Within PET-MAD-S 1.6 (machine-learned potential), chalcopyrite ZnSiP2 (space group No. 122) is found to have a lowest optical phonon at the zone centre (negative if imaginary) of 106.7 cm⁻¹.